First-principles data

hafnium tin sulfide HfSnS₄ (P2₁/m) / SevenNet-0+D3(BJ) (machine-learned potential) / unit cell volume: 261.3 Å³ / number of atoms in the cell: 12 / volume per atom: 21.78 Å³
lanthanum platinum silicide LaPtSi₂ (Cmcm) / SevenNet-0 (machine-learned potential) / unit cell volume (16 atoms): 318.3 Å³
LiCuBr2 (I-42d) / DFT (r2SCAN) / cell volume (Z = 4): 379.4 Å³
Tm-Ni-Tl compound Tm₅Ni₂Tl₂ (Pbam) / DFT (PBE) / conventional cell volume: 421.0 Å³ / number of atoms in the cell: 18
PbBr2 (P3m1) / DFT-LDA / unit cell volume: 283.8 Å³ / number of formula units Z: 3
MgSiP₂ (Pna2₁) / MACE-MPA-0 (machine-learned potential) / unit cell volume (16 atoms): 338.9 Å³
thallium indium fluoride TlInF₆ (R3̄) / DFT (PBEsol) / unit cell volume (hexagonal axes, Z = 3): 367.0 Å³ / volume per atom: 15.29 Å³
barium phosphide BaP₄ (P2₁/c) / PET-OMAD-S (machine-learned potential) (remark: doubtful: it relaxed to a cell whose proportions differ from the given one's by over 8%) / unit-cell volume: 264.8 Å³ / number of formula units Z: 2
PbZrO2Se (P4/mmm) / DFT (PBE) / unit cell volume (Z = 1): 96.63 Å³
magnesium cadmium sulfide MgCd₄S₅ (I4̄) / PET-OMAD-S+D3(BJ) (machine-learned potential) / volume of the conventional unit cell: 471.2 Å³ / number of formula units Z: 2
SnSi4Ge4C (Cm) / DFT (PBEsol) / unit cell volume: 395.4 Å³ / number of formula units Z: 2
VBiO3 (Pm-3m) / PET-OMat-S (machine-learned potential) (remark: not the ground state) / conventional cell volume: 61.68 Å³ / number of atoms in the cell: 5